Calculated properties

* Ti2WO7 (C2/m): r²SCAN+U bulk modulus B0 156 GPa
* TlNpO5C (P63/mmc, hexagonal): r²SCAN shifted to the HSE06 gap long-wavelength refractive index 1.83, ion-clamped dielectric constant 3.34, real refractive index (589 nm) 1.85, Δn (long-wavelength limit) 0.133, birefringence Δn at 589 nm 0.137, Abbe no. 53
* Al4GaAu3Y2 (P-4m2, tetragonal): r²SCAN ΔSC 0.047 meV, London magnetic penetration depth 45 nm, coherence length in the superconducting state 2400 nm, phonon-enhanced Sommerfeld coefficient 12 mJ/(K² mol of formula units), DOS at EF summed over both spin channels 0.35 per eV per atom, plasma energy ħω_p 5.2 eV
* ordered Mg0.2Cd0.8S (I-4, tetragonal), Ni(Mg), under the most favorable growth conditions for the defect: r²SCAN+rVV10 with HSE06 band edges formation energy with the Fermi level at midgap 0.52 eV
* CuTaTe3 (Pnma): r²SCAN+rVV10 Cu-3d N(EF) per eV per Cu atom 0.036, Ta-5d N(EF) per eV per Ta atom 0.28, Te-5s N(EF) per eV per Te atom 0.003, Te-5p N(EF) per eV per Te atom 0.10
* amorphous As27Se73 (at.%): r²SCAN+rVV10 (remark: a learned potential made the glass; this method failed its lab check; its conductivities tend to be low) κAF at room temperature 0.143 W/mK, heat diffusivity at room temperature 0.107 mm²/s
* SnU2Rb2Te6 (C2/m, monoclinic): r²SCAN+rVV10 electron DOS mass mde 8.8 mₑ, electron effective density of states (Nc) at room temperature 6.5e+20 cm⁻³, separation between the lowest conduction band and the next one of the same spin 0.00 eV, hole eff. mass 12 mₑ, mdh* 12 mₑ, effective density of states in the valence band at room temperature 1e+21 cm⁻³
* PbCsAsO4 (P21/m, monoclinic): r²SCAN dNN(As–O) 1.68 angstrom, dNN(Pb–O) 2.32 angstrom, dNN(Cs–O) 3.06 angstrom
* Hf3In4 (P4/mbm): r²SCAN number of electrons in occupied 5d states per Hf atom 3.1, normalized first moment of the occupied Hf 5d projected density of states about EF -1.85 eV, number of electrons in occupied 5s states per In atom 1.1, normalized first moment of the occupied In 5s projected density of states about EF -6.00 eV, number of electrons in occupied 5p states per In atom 2.1, normalized first moment of the occupied In 5p projected density of states about EF -3.08 eV
* Mg8Au2Ge (Immm): r²SCAN free-carrier plasma energy without interband screening 4.80 eV, lowest principal unscreened plasma frequency 4.43 eV, lowest volume plasmon energy Ep 12.29 eV, solar absorptance at zero transmittance 34 %, daylight transmittance of a 10 nm film 13 %, energy width ΔE of the hyperbolic window 0.00 eV
* ordered Sc0.25Al0.75N (Cm, monoclinic), V(N), 2a position with (x, y, z) = (0.3, 0, 0.29): r²SCAN with HSE06 band edges (remark: further charges may be stable) unpaired-electron count n_unp at a net charge of +3 0.00, unpaired-electron count n_unp at a net charge of +2 1, unpaired-electron count n_unp at a net charge of +1 0.00, unpaired-electron count n_unp at a net charge of 0 1, unpaired-electron count n_unp at a net charge of -1 0.00, unpaired-electron count n_unp at a net charge of -2 1
* Be2MgSe3 (Cc, monoclinic): r²SCAN first-order pressure coefficient of the electronic gap -30.8 meV/GPa, calculated bandgap volume deformation potential αV 2.07 eV, calculated volume deformation potential of the minimum direct band gap 1.80 eV, bulk modulus (K) 67.0 GPa